{"formula": "CdSbAsO6", "sg": "P-31c", "xc": "r²SCAN shifted to the HSE06 gap", "refractive index at 589 nm (across c)": 1.96, "refractive index at 589 nm (along c)": 1.90}
{"formula": "CsNaMg₂P₂", "sg": "P4mm", "xc": "r²SCAN+rVV10 shifted to the HSE06 gap", "refractive index at 589 nm (across c)": 2.85, "refractive index at 589 nm (along c)": 2.88}
{"formula": "MgV₅O₁₂", "sg": "P1", "xc": "r²SCAN+U shifted to the HSE06 gap", "refractive index at 589 nm (at 23° from b)": 2.23, "refractive index at 589 nm (at 21° from a)": 2.60, "refractive index at 589 nm (at 7° from c)": 2.63}
{"formula": "Cs₂Zn₃S₄", "sg": "Ibam", "xc": "r²SCAN+rVV10 shifted to the HSE06 gap", "refractive index at 589 nm (along a)": 2.22, "refractive index at 589 nm (along b)": 2.22, "refractive index at 589 nm (along c)": 2.16}